Calculated properties

When Ti at an interstitial site (Tiᵢ) in indium phosphide is calculated with r²SCAN+rVV10 with HSE06 band edges (remark: further charges may be stable), the spectral width of the emission at room temperature (e⁻ capture, initial q = +3) is 0.24 eV.
When a missing Y atom (V_Y) in Y₂ZnO₄ in C2/m (Wyckoff 4i, at 0.11 0 0.45 in direct coordinates) is calculated with r²SCAN with HSE06 band edges, the spectral width of the emission at room temperature (e⁻ capture, initial q = -2) is 0.65 eV.
We ran HSE06 on the Al self-interstitial (Alᵢ) in Al₇BN₈ in Cm and found that its spectral width of the emission at room temperature (e⁻ capture, initial q = +3) is 0.77 eV.
When Pb at the Bi position (Pb_Bi) in bismuth oxide in P4̄2₁c is calculated with r²SCAN with HSE06 band edges, the spectral width of the emission at room temperature (e⁻ capture, initial q = 0) is 0.54 eV.
When N at the S position (N_S) in trigonal yttrium oxysulfide is calculated with r²SCAN with HSE06 band edges, the spectral width of the emission at room temperature (e⁻ capture, initial q = 0) is 0.54 eV.
When the C self-interstitial (Cᵢ) in 2H-silicon carbide is calculated with r²SCAN with HSE06 band edges, the spectral width of the emission at room temperature (e⁻ capture, initial q = +1) is 0.54 eV.
We ran r²SCAN with HSE06 band edges on La on W's site in RbLaW2O8 in C2/m (site 4h at 0 0.34 0.5) and found that its spectral width of the emission at room temperature (e⁻ capture, initial q = -2) is 0.59 eV.
When a missing O atom (V_O) in theta-alumina (Wyckoff 4i, at 0.16 0 0.61 in direct coordinates) is calculated with r²SCAN with HSE06 band edges (remark: further charges may be stable), the spectral width of the emission at room temperature (h⁺ capture, initial q = 0) is 0.84 eV.